Simulation summary

## Ti4Rh3Pd (Pmma, no. 51)
r²SCAN results
3d-projected electron count per Ti site in the occupied bands: 2.8
occupied Ti 3d band center relative to the Fermi level: -2.34 eV
4d-projected electron count per Rh site in the occupied bands: 8.3
occupied Rh 4d band center relative to the Fermi level: -3.27 eV
4d-projected electron count per Pd site in the occupied bands: 9.2
occupied Pd 4d band center relative to the Fermi level: -4.22 eV

## YZr5 (Amm2, no. 38)
r²SCAN results
4d-projected electron count per Y site in the occupied bands: 2.2
occupied Y 4d band center relative to the Fermi level: -1.32 eV
4d-projected electron count per Zr site in the occupied bands: 3.1
occupied Zr 4d band center relative to the Fermi level: -1.36 eV

## MgInMoF6 (P-31c, no. 163)
r²SCAN+U results
2p-projected electron count per F site in the occupied bands: 5.7
VBM-referenced center of mass of the occupied F 2p partial DOS: -4.71 eV

## Gd6Co2Al (Immm, no. 71)
r²SCAN results
3p-projected electron count per Al site in the occupied bands: 2.4
occupied Al 3p band center relative to the Fermi level: -1.48 eV

## C18H10F4N2O5Zn (P-1, no. 2)
r²SCAN+rVV10 results
2p-projected electron count per N site in the occupied bands: 3.7
VBM-referenced center of mass of the occupied N 2p partial DOS: -4.46 eV
1s-projected electron count per H site in the occupied bands: 0.6
VBM-referenced center of mass of the occupied H 1s partial DOS: -6.02 eV
3d-projected electron count per Zn site in the occupied bands: 10
VBM-referenced center of mass of the occupied Zn 3d partial DOS: -4.22 eV

## KFeCl3 (Pnma, no. 62)
r²SCAN+U results
3p-projected electron count per K site in the occupied bands: 6.0
VBM-referenced center of mass of the occupied K 3p partial DOS: -12.28 eV
3d-projected electron count per Fe site in the occupied bands: 6.2
VBM-referenced center of mass of the occupied Fe 3d partial DOS: -3.34 eV
3p-projected electron count per Cl site in the occupied bands: 5.7
VBM-referenced center of mass of the occupied Cl 3p partial DOS: -2.37 eV

## Y4InN2S (P-6m2)
r²SCAN results
4d-projected electron count per Y site in the occupied bands: 1.7
occupied Y 4d band center relative to the Fermi level: -2.80 eV
5s-projected electron count per In site in the occupied bands: 1.2
occupied In 5s band center relative to the Fermi level: -4.97 eV
5p-projected electron count per In site in the occupied bands: 2.2
occupied In 5p band center relative to the Fermi level: -1.57 eV

## LaCdTl (P6_3/mmc, no. 194)
r²SCAN results
6s-projected electron count per Tl site in the occupied bands: 1.4
occupied Tl 6s band center relative to the Fermi level: -6.81 eV
6p-projected electron count per Tl site in the occupied bands: 2.7
occupied Tl 6p band center relative to the Fermi level: -1.70 eV

## AgAuF4 (silver tetrafluoroaurate) (C2/c, no. 15)
r²SCAN+rVV10 results
4d-projected electron count per Ag site in the occupied bands: 9.9
VBM-referenced center of mass of the occupied Ag 4d partial DOS: -0.90 eV
5d-projected electron count per Au site in the occupied bands: 8.7
VBM-referenced center of mass of the occupied Au 5d partial DOS: -4.01 eV
2p-projected electron count per F site in the occupied bands: 5.6
VBM-referenced center of mass of the occupied F 2p partial DOS: -4.22 eV

## BaPdO(AsO4) (C2/c, no. 15)
r²SCAN results
4p-projected electron count per As site in the occupied bands: 1.2
VBM-referenced center of mass of the occupied As 4p partial DOS: -4.81 eV
2p-projected electron count per O site in the occupied bands: 5.0
VBM-referenced center of mass of the occupied O 2p partial DOS: -2.81 eV

## Sc2N (R-3m, no. 166)
r²SCAN results
3d-projected electron count per Sc site in the occupied bands: 1.7
occupied Sc 3d band center relative to the Fermi level: -2.14 eV
2p-projected electron count per N site in the occupied bands: 4.2
occupied N 2p band center relative to the Fermi level: -4.37 eV

## La2CuGe3 (Pmm2, no. 25)
r²SCAN results
4s-projected electron count per Ge site in the occupied bands: 1.3
occupied Ge 4s band center relative to the Fermi level: -8.99 eV
4p-projected electron count per Ge site in the occupied bands: 2.9
occupied Ge 4p band center relative to the Fermi level: -3.02 eV